DFT results

According to r2SCAN+rVV10, NaScIn2Br6 [R3] has a density-of-states mass of conduction electrons of 8.2 mₑ, a NC (300 K) of 5.9e+20 cm⁻³, an energy offset of the second conduction band from the first of 0.00 eV, a mh of 1.9 mₑ, a DOS effective mass m*_DOS (holes) of 2.0 mₑ and an effective density of states in the valence band at room temperature of 7.1e+19 cm⁻³.

According to r2SCAN+rVV10, monoclinic K2Ag2GeBr6 [C2/m] has a density-of-states mass of conduction electrons of 0.52 mₑ, a NC (300 K) of 9.4e+18 cm⁻³, an energy offset of the second conduction band from the first of 1.05 eV, a mh of 1.1 mₑ, a DOS effective mass m*_DOS (holes) of 1.7 mₑ and an effective density of states in the valence band at room temperature of 5.7e+19 cm⁻³.